(NH4)2C4O6N8·2H2O in P-1, No. 2 by r²SCAN+rVV10 -> unit cell volume (Z = 1) 301.6 Å³, volume per atom 8.870 Å³
AgAu3Al in Cm by EAM (force field) (remark: doubtful: it relaxed to a cell whose proportions differ from the given one's by over 8%) -> unit cell volume (Z = 2) 168.6 Å³, volume per atom 16.86 Å³
chalcopyrite copper indium sulfide by r²SCAN+D3 -> cell volume 334.1 Å³, number of atoms in the cell 16, volume per atom 20.88 Å³
CuPdIn in C2/m, No. 12 by r²SCAN -> unit cell volume 188.6 Å³, number of formula units Z 4